Simulation summary

With DFT (r2SCAN), we obtain for INZn₂ in Pnma an elastic stiffness C44 of 24.4 GPa, an elastic stiffness C55 of 39.0 GPa and an elastic stiffness C66 of 15.1 GPa. With PET-OMat-S (machine-learned potential), we obtain for As₄Ga₇N₃ in R3 a second-order elastic constant C44 of 48.05 GPa, a Poisson's ratio νH in the Hill approximation of 0.239, an estimated Vickers hardness (empirical correlation) of 8.406 GPa, a longitudinal acoustic velocity (polycrystalline average) of 5.398 km/s, a shear sound speed (polycrystalline) of 3.160 km/s and a Debye temperature ΘD from the average sound velocity of 400.6 K. With DFT (r2SCAN), we obtain for Pr₂Tl in Pmmn a root-mean-square displacement of Pr along one axis at 298 K of 0.126 angstrom and a root-mean-square displacement of Tl along one axis at 298 K of 0.117 angstrom. Calculations on SrLiP in P63/mmc with WC yield a GH of 40.17 GPa, a Young's modulus (Voigt–Reuss–Hill average) of 94.36 GPa, a second-order elastic constant C11 of 110.6 GPa, a second-order elastic constant C12 of 21.19 GPa and a second-order elastic constant C13 of 25.55 GPa. With DFT (r2SCAN), we obtain for O₄TeZn in P2/c (at 600 kelvin) a frequency ω at which the normalized cumulative κL reaches 50% of 73 cm^-1 and a frequency ω at which the normalized cumulative κL reaches 90% of 382 cm^-1. With DFT (r2SCAN), we obtain for AuPt₂Zn₂ in P4/mbm an optical reflectivity R at 450 nm of 56 %, an optical reflectivity R at 550 nm of 61 %, an optical reflectivity R at 633 nm of 63 % and an optical reflectivity R at 650 nm of 64 %. With DFT (r2SCAN), we obtain for lacroixite (AlFNaO₄P) (at 300 kelvin) an intragranular κ_lat along the a axis (grain size 100 nm) of 4.3 W/m-K, an intragranular κ_lat along the b axis (grain size 100 nm) of 4.7 W/m-K and a lattice thermal conductivity along the c axis within a single 100 nm grain of 4.1 W/m-K. With hybrid DFT (HSE06), we obtain for CuF₆Sr in R3̄m a max. abs. magnetic moment per Cu atom (within atomic spheres) of 0.59 μ_B and a max. abs. magnetic moment per F atom (within atomic spheres) of 0.14 μ_B. With DFT (r2SCAN), we obtain for Al₂CoMn in R3̄m (remark: the magnetic order is undecided) a highest magnetic moment on any atom of 3.09 μ_B, a magnetization of 0.31 T, a Fermi-level spin polarization magnitude of 0.00 % and a ferromagnetic stabilization energy relative to the lowest competing magnetic order of -59 meV per magnetic atom. With r2SCAN with HSE06 band edges, we obtain for a H dopant on a N site in wurtzite aluminum nitride in P6₃mc (growth conditions most conducive to defect formation) a formation energy at the VBM for charge state +2 of -2.80 eV, a formation energy at the VBM for charge state +1 of 0.63 eV, a formation energy at the VBM for charge state 0 of 3.73 eV, a formation energy at the VBM for charge state -1 of 8.61 eV, a formation energy at the VBM for charge state -2 of 13.99 eV and a formation energy at the VBM for charge state -3 of 19.88 eV. With r2SCAN+rVV10, we obtain for Fd-3m ZnGa2O4(110) on Ia-3 La2O3(110) a work of separation of 1.44 J m⁻², a d_min (film–substrate) of 1.86 angstrom and a potential step due to the interface dipole of 2.34 eV. With DFT (r2SCAN), we obtain for Nb₁₄TiV in P4/mmm (remark: metallic, and in good metals electrons carry most of the heat) a bulk/shear modulus ratio of 4.84, a speed of sound (longitudinal) of 5.08 km/s, a shear-wave speed cs of 2.05 km/s, an average sound velocity of 2.32 km/s, a characteristic Debye temperature Θ of 264 K and a lower limit of lattice thermal conductivity of 0.75 W/m-K. Calculations on F₆YZn in Fm3̄m with DFT (r2SCAN) yield an imaginary part of the interband dielectric function at 3 eV of 1.2 and an imaginary part of the interband dielectric function at 5 eV of 0.00. With DFT (r2SCAN), we obtain for Sr2Ca3Ga2 in C2/m a ρλ product along the least favorable axis of 76.3 ×10⁻¹⁶ Ω m² and a current spin polarisation P of 18 %. Calculations on Sc2(SeO3)(SeO4)(TeO3) in P21/c with DFT (r2SCAN) (remark: without LO-TO splitting) yield a highest-frequency Γ mode without LO–TO splitting of 926 cm^-1. With DFT (r2SCAN), we obtain for SrNi9Zn4 in I4/mcm a Ni 3d electron count per atom (filled states) of 9.0, a DOS-weighted average of E − EF over occupied Ni 3d states of -1.75 eV, a Zn 3d electron count per atom (filled states) of 10 and a DOS-weighted average of E − EF over occupied Zn 3d states of -7.24 eV. With DFT (r2SCAN), we obtain for MnCu4 in I4/m an electronic density of states at the Fermi level N(EF) of 0.31 per eV per atom. With DFT (r2SCAN), we obtain for ordered MgTe₀.₂₅Se₀.₇₅ in Pm3̄m (biaxial ε∥ = +1%, (111) plane) a min. optical phonon freq. at Γ (imag. as negative) of 61.39 cm^-1. Calculations on Al₃NdNi₂ in P6/mmm with DFT (r2SCAN) yield a principal EFG component Vzz at the Al site of -1.83 ×10²¹ V/m², a quadrupole asymmetry parameter for aluminum of 0.57, an absolute value of the nuclear quadrupole coupling constant of aluminum of 6.48 MHz and a frequency of the uppermost Al NQR line of 1.84 MHz. Calculations on CuNiY in P6̄m2 with DFT-PBEsol yield a ρ0λ within the basal plane of 10.19 10⁻¹⁶ Ω m² and a c-axis resistivity–mean free path product of 13.62 10⁻¹⁶ Ω m². With DFT (r2SCAN), we obtain for Ag₃MgSc₄ in Pmmm a Bader partial charge averaged over Sc sites of 1.42 e and a Bader partial charge averaged over Ag sites of -1.96 e. With r2SCAN+U+rVV10, we obtain for CaCl₆MoTl in P3̄1c a density-of-states mass of conduction electrons of 5.7 m0, an effective density of states at the conduction band edge at 300 K of 3.4e+20 cm^-3, a separation between the lowest conduction band and the next one of the same spin of 0.07 eV, a hole eff. mass of 6.3 m0, a mh* (DOS) of 7.3 m0 and a valence band effective density of states Nv at 300 K of 5e+20 cm^-3. With r2SCAN with HSE06 band edges, we obtain for an Al-on-Ge antisite in kyanite-type Al₂GeO₅ in P1̄ (Wyckoff site 2i, x = 0.31, y = 0.29, z = 0.67) (remark: further charges may be stable) a no-phonon line energy for electron trapping by the defect in charge state 0 of 4.21 eV, a Franck–Condon relaxation energy on electron trapping by the 0 charge state of 1.43 eV, an average phonon energy for electron capture in charge state 0 of 74 meV, a lower bound to the Huang-Rhys S factor for electron capture at a centre in charge state 0 of 19.4, a classical energy barrier to non-radiative electron capture by the defect in charge state 0 of 1.34 eV and a luminescence band maximum for radiative capture of an electron by the defect with charge 0 of 2.77 eV. With r2SCAN+rVV10 shifted to the HSE06 gap, we obtain for Cl₈Hg₂PdRb₂ in C2/m a refractive index n (λ → ∞) of 1.86, a high-frequency dielectric constant of 3.46, a n at 589 nm of 1.90, a static electronic birefringence of 0.210, a 589 nm birefringence of 0.233 and an Abbe number of 26.